Simulation summary

compound; symmetry; method; result
monoclinic Mg6Pt5Ag; P2/m, monoclinic; r²SCAN; "EFG tensor eigenvalue Vzz for Ag 7.95 ×10²¹ V/m²; asymmetry parameter η of the Ag EFG tensor 0.48"
monoclinic Na3YPu2S6; C2/m, monoclinic; r²SCAN; "EFG tensor eigenvalue Vzz for Y 1.61 ×10²¹ V/m²; asymmetry parameter η of the Y EFG tensor 0.10"
Ca2SnTe4; Pnma; r2SCAN+rVV10; "EFG tensor eigenvalue Vzz for Sn -1.36 ×10²¹ V/m²; asymmetry parameter η of the Sn EFG tensor 0.19"
tetragonal YRhGaAl4; P4/mmm, tetragonal; r²SCAN; "EFG tensor eigenvalue Vzz for Y -0.75 ×10²¹ V/m²; asymmetry parameter η of the Y EFG tensor 0.00; EFG tensor eigenvalue Vzz for Ga 4.50 ×10²¹ V/m²; asymmetry parameter η of the Ga EFG tensor 0.00; magnitude of the Ga quadrupole coupling constant 18.6 MHz; highest pure quadrupole resonance frequency of gallium 9.31 MHz"
triclinic C20H28N4NiO14; P-1, triclinic; r2SCAN+rVV10; "EFG tensor eigenvalue Vzz for Ni -0.72 ×10²¹ V/m²; asymmetry parameter η of the Ni EFG tensor 0.35; magnitude of the Ni quadrupole coupling constant 2.82 MHz; highest pure quadrupole resonance frequency of nickel 1.44 MHz"
monoclinic Ba3Au3In; C2/m, monoclinic; r²SCAN; "EFG tensor eigenvalue Vzz for In -6.52 ×10²¹ V/m²; asymmetry parameter η of the In EFG tensor 0.49; magnitude of the In quadrupole coupling constant 122 MHz; highest pure quadrupole resonance frequency of indium 19.9 MHz"
orthorhombic HoCoGe; Pnma, orthorhombic; r²SCAN; "EFG tensor eigenvalue Vzz for Co 4.81 ×10²¹ V/m²; asymmetry parameter η of the Co EFG tensor 0.81; magnitude of the Co quadrupole coupling constant 48.8 MHz; highest pure quadrupole resonance frequency of cobalt 9.73 MHz; EFG tensor eigenvalue Vzz for Ge -3.28 ×10²¹ V/m²; asymmetry parameter η of the Ge EFG tensor 0.74"
tetragonal SrCa2Mg2; P4/mbm, tetragonal; r²SCAN; "EFG tensor eigenvalue Vzz for Sr 4.88 ×10²¹ V/m²; asymmetry parameter η of the Sr EFG tensor 0.00; magnitude of the Sr quadrupole coupling constant 36.0 MHz; highest pure quadrupole resonance frequency of strontium 5.99 MHz; EFG tensor eigenvalue Vzz for Ca 1.24 ×10²¹ V/m²; asymmetry parameter η of the Ca EFG tensor 0.68"
orthorhombic Y4SiSe3; Cmmm, orthorhombic; r²SCAN; "EFG tensor eigenvalue Vzz for Si 0.21 ×10²¹ V/m²; asymmetry parameter η of the Si EFG tensor 0.16"
orthorhombic VWIrPt; Pmmm, orthorhombic; r²SCAN; "EFG tensor eigenvalue Vzz for V 3.06 ×10²¹ V/m²; asymmetry parameter η of the V EFG tensor 0.42; magnitude of the V quadrupole coupling constant 3.85 MHz; highest pure quadrupole resonance frequency of vanadium 0.810 MHz; EFG tensor eigenvalue Vzz for W -3.24 ×10²¹ V/m²"
LaPdPt; Imma; r²SCAN; "EFG tensor eigenvalue Vzz for La 0.70 ×10²¹ V/m²; asymmetry parameter η of the La EFG tensor 0.95; magnitude of the La quadrupole coupling constant 3.51 MHz; highest pure quadrupole resonance frequency of lanthanum 0.678 MHz; EFG tensor eigenvalue Vzz for Pd -11.6 ×10²¹ V/m²; asymmetry parameter η of the Pd EFG tensor 0.18"
monoclinic ScPd8Cu2; C2/m, monoclinic; r²SCAN; "EFG tensor eigenvalue Vzz for Sc -0.18 ×10²¹ V/m²; asymmetry parameter η of the Sc EFG tensor 0.14; magnitude of the Sc quadrupole coupling constant 0.971 MHz; highest pure quadrupole resonance frequency of scandium 0.208 MHz; EFG tensor eigenvalue Vzz for Cu 0.60 ×10²¹ V/m²; asymmetry parameter η of the Cu EFG tensor 0.65"
YSiF7; P21; r²SCAN; "EFG tensor eigenvalue Vzz for Y -5.99 ×10²¹ V/m²; asymmetry parameter η of the Y EFG tensor 0.75; EFG tensor eigenvalue Vzz for Si 0.45 ×10²¹ V/m²; asymmetry parameter η of the Si EFG tensor 0.52"
KPuS2; R-3m; r2SCAN+rVV10; "EFG tensor eigenvalue Vzz for K -1.48 ×10²¹ V/m²; asymmetry parameter η of the K EFG tensor 0.02; magnitude of the K quadrupole coupling constant 2.16 MHz; highest pure quadrupole resonance frequency of potassium 1.08 MHz; EFG tensor eigenvalue Vzz for S -0.72 ×10²¹ V/m²; asymmetry parameter η of the S EFG tensor 0.44"
YFeCuSi2; I-4m2; r²SCAN; "EFG tensor eigenvalue Vzz for Y -1.21 ×10²¹ V/m²; asymmetry parameter η of the Y EFG tensor 0.27; EFG tensor eigenvalue Vzz for Fe -1.09 ×10²¹ V/m²; asymmetry parameter η of the Fe EFG tensor 0.52; EFG tensor eigenvalue Vzz for Cu 0.61 ×10²¹ V/m²; asymmetry parameter η of the Cu EFG tensor 0.26"
hexagonal Mg2RhSi; P6_3/mmc, hexagonal; r²SCAN; "EFG tensor eigenvalue Vzz for Si 6.92 ×10²¹ V/m²; asymmetry parameter η of the Si EFG tensor 0.00"